{"compound": "C16H16", "space_group": "P-4n2", "method": "r2SCAN+SOC", "SOC-induced valence-band spin splitting [meV]": 0.00, "conduction-band spin splitting Δc [meV]": 0.00}
{"compound": "BaMg2O3", "space_group": "Immm", "system": "electrons", "method": "r2SCAN+SOC", "peak relaxation-time-normalized power factor at 300 K [×10¹⁰ W/(m K² s)]": 3.7, "peak relaxation-time-normalized power factor at 600 K [×10¹⁰ W/(m K² s)]": 12, "peak relaxation-time-normalized power factor at 900 K [×10¹⁰ W/(m K² s)]": 24}